formula; space group; system; theory; median free path of the heat carriers [nm]; median group velocity of heat-carrying phonons [km s⁻¹]; median lifetime of heat-carrying phonons [ps]
PdF2-type MgF2; -; absolute temperature 300 K; r2SCAN; 8.7; 3.4; 3.0
hexagonal YMnO3; #185; absolute temperature 600 K; r2SCAN+U; 36; 3.9; 9.9
La3Gd5O12; I212121; at 300 K; r2SCAN; 110; 2.7; 32
LaNbO4; #13; absolute temperature 600 K; r2SCAN; 9.1; 3.0; 2.7